First-principles data

Within r²SCAN, Ni5GeSb (space group No. 123) is found to have a colour CIELAB (L*) of 82, a colour CIELAB (a*) of 1, a colour CIELAB (b*) of 10 and a colour CIELAB (C*) of 11. Within r²SCAN, Zr2TiInC (space group No. 123) is found to have a colour CIELAB (L*) of 76, a colour CIELAB (a*) of -1, a colour CIELAB (b*) of -4 and a colour CIELAB (C*) of 4. Within r²SCAN+rVV10, TaNbW2S8 (space group No. 25) is found to have a colour CIELAB (L*) of 62, a colour CIELAB (a*) of -3, a colour CIELAB (b*) of -6 and a colour CIELAB (C*) of 7. NbMoIr2 (space group No. 123) was studied in r²SCAN, where its colour CIELAB (L*) equals 81, its colour CIELAB (a*) equals -1, its colour CIELAB (b*) equals -1 and its colour CIELAB (C*) equals 1. Tl2Ra3O6 (space group No. 139) was studied in r²SCAN, where its colour CIELAB (L*) equals 48, its colour CIELAB (a*) equals 1, its colour CIELAB (b*) equals 4 and its colour CIELAB (C*) equals 4. Within r²SCAN, SrAgIn2 (space group No. 63) is found to have a colour CIELAB (L*) of 81, a colour CIELAB (a*) of 0.00, a colour CIELAB (b*) of 0.00 and a colour CIELAB (C*) of 1. Y3AgGa12 (space group No. 123) was studied in r²SCAN, where its colour CIELAB (L*) equals 88, its colour CIELAB (a*) equals -1, its colour CIELAB (b*) equals 1 and its colour CIELAB (C*) equals 1. Within r²SCAN, Mg2RhAl6 (space group No. 164) is found to have a colour CIELAB (L*) of 83, a colour CIELAB (a*) of 0.00, a colour CIELAB (b*) of 0.00 and a colour CIELAB (C*) of 0.00.